Computed values

Compound  Symmetry  Method  Result
Ca3O12Pb2SrTi2  P-4, No. 81  MACE-MPA-0 (machine-learned potential)  conventional cell volume (20 atoms) 263.7 Å³
Cu4STe5Zr2  Cm, No. 8  MACE-MPA-0 (machine-learned potential)  unit-cell volume (24 atoms) 592.7 Å³
Ho3Ir4Ge13  Pm-3n  r2SCAN  cell volume V 719.6 Å³; number of formula units Z 2
Hf3MoSe5Te3  P3m1, No. 156  rVV10  unit cell volume (Z = 1) 317.5 Å³